1. MgCdTe2 (P-4m2), bands: hse06, direction: fastest, kelvin: 300, field: 100, length: 50: ensemble Monte Carlo (on r2SCAN's valleys corrected by HSE06) maximum drift velocity of electrons 1.44 10⁷ cm/s, field at which electrons reach 90% of their maximum velocity 23 kV/cm, field at the electrons' peak velocity 31 kV/cm, fall of the electrons' velocity between the field of its maximum and twice that field 24 %, drift velocity of electrons at 100 kV/cm 0.86 10⁷ cm/s, mean energy of electrons at 100 kV/cm 0.781 eV
2. Ni5Ge2 (No. 185): r2SCAN volume 11.5 Å³ per atom
3. CaZnOS (P63mc): LDA formation energy -2.07 eV per atom
4. Pd2AuGe4 (R-3m): r2SCAN formation energy -0.13 eV per atom
5. MgAl4 (No. 71): r2SCAN states at the Fermi level per eV per atom of its element (Al 3p) 0.30
6. cubic yttria (No. 206), substitutional aluminum on the yttrium site, 8a position (0, 0, 0), optimal growth conditions for forming this defect: r2SCAN with HSE06 band edges (remark: further charges may be stable) formation energy with Fermi level in mid gap 2.01 eV
7. CrIr2Zn2 (I4/mmm): r2SCAN formation energy -0.24 eV per atom
8. InGa2Te2Se (No. 8), +3% (001) biaxial strain, out-of-plane dimension fixed: r2SCAN+rVV10 energy relative to the unstrained cell 9.661 meV/atom, mean in-plane stress, positive in tension 1.536 GPa
9. ZrTaNb3 (No. 63): r2SCAN states at the Fermi level per eV per atom of its element (Zr 4d) 1.37, states at the Fermi level per eV per atom of its element (Ta 5d) 1.15, states at the Fermi level per eV per atom of its element (Nb 4d) 1.36
10. Ca4Bi2O9 (P-3c1): r2SCAN (remark: without LO-TO splitting) highest zone-center phonon 604 cm⁻¹
11. barium oxide (No. 194): HSE06 volume 24.7 Å³ per atom
12. spinel Yb2FeS4, neutral vacancy on the iron sublattice, cell size N_atoms = 28: SOGGA11 (remark: 4f moments left out) density of states within about 0.4 eV of the Fermi level 0.362 states/eV per atom, spin polarisation near the Fermi level -81.55 %, net spin moment of the cell 14 μB, largest spin moment on one atom 3.456 μB
13. TbCu(SO4)(OH)3 (No. 62): r2SCAN+U site moments without 4f moments (Cu) 0.73 μB
14. KLiInAs2 (No. 12): r2SCAN + spin-orbit coupling valence spin splitting 0.00 meV, valence spin splitting coefficient α 0.00 eV Å, conduction spin splitting 0.00 meV, conduction spin splitting coefficient α 0.00 eV Å
15. YNi2Ge2 (No. 139): r2SCAN states at the Fermi level per eV per atom of its element (Y 4d) 0.68, states at the Fermi level per eV per atom of its element (Ni 3d) 0.76, states at the Fermi level per eV per atom of its element (Ge 4s) 0.039, states at the Fermi level per eV per atom of its element (Ge 4p) 0.31
16. alpha-lead orthovanadate (No. 5): r2SCAN elastic constant (C46) -2.4 GPa